Task: estimate the DFT (r2SCAN) result for SbB3N4 in Cm, no. 8.
Answer: unit cell volume 158.8 Å³, number of formula units Z 2 and volume per atom 9.928 Å³

Q: What does MACE-MPA-0 (machine-learned potential) give for Ag3Al in C2/c?
A: The unit cell volume (Z = 4) is 276.2 Å³.

Task: estimate the PET-MAD-S 1.6 (machine-learned potential) result for rubidium sodium beryllium phosphide (RbNaBe2P2) in P4mm, no. 99.
Answer: unit cell volume 122.3 Å³ and number of formula units Z 1

Q: What does hybrid DFT (HSE06) give for manganese platinum arsenide (Mn3PtAs) in P-4m2, no. 115?
A: The unit cell volume (Z = 1) is 104.8 Å³.

Task: estimate the DFT (PBEsol) result for nickel trialuminide in P-6m2, no. 187.
Answer: unit cell volume (4 atoms) 56.97 Å³ and volume per atom 14.24 Å³

Q: What does DFT (PBE) give for MnFe3 in P-6m2?
A: The unit cell volume (4 atoms) is 41.25 Å³.

Q: What does DFT (PBEsol) give for C3Si in P3m1, no. 156?
A: The unit cell volume (4 atoms) is 32.48 Å³.

Q: What does r²SCAN+D3(BJ) give for cubic perovskite cesium calcium bromide in Pm-3m, no. 221?
A: The unit cell volume is 182.8 Å³ and the number of formula units Z is 1.

Task: estimate the HISS result for Au5InF8 in I-4m2.
Answer: unit cell volume 432.4 Å³ and number of atoms in the cell 28

Q: What does PET-OMAD-S (machine-learned potential) give for RuSiO4 in I41md, no. 109?
A: The unit cell volume is 218.6 Å³ and the number of formula units Z is 4.

Q: What does MACE-MPA-0 (machine-learned potential) give for Ge5Sn in P3m1?
A: The unit cell volume is 151.4 Å³ and the number of formula units Z is 1.

Task: estimate the SevenNet-l3i5+D3(BJ) (machine-learned potential) result for alpha-cristobalite germania.
Answer: unit cell volume 175.0 Å³, number of formula units Z 4 and volume per atom 14.59 Å³

Task: estimate the DFT (PBEsol) result for HfTiZrNi4Si4 in Imm2, no. 44.
Answer: unit cell volume (Z = 2) 295.0 Å³

Task: estimate the DFT (r2SCAN) result for Ti6Nb2Bi in P21/m.
Answer: unit cell volume 329.9 Å³ and number of formula units Z 2

Q: What does DFT (PBEsol) give for TiNbCN in P4/mmm, no. 123?
A: The unit cell volume is 40.78 Å³, the number of formula units Z is 1 and the volume per atom is 10.19 Å³.

Task: estimate the optB86b-vdW result for MnFePt6 intermetallic in P4/mmm, no. 123.
Answer: unit cell volume (8 atoms) 118.3 Å³ and volume per atom 14.79 Å³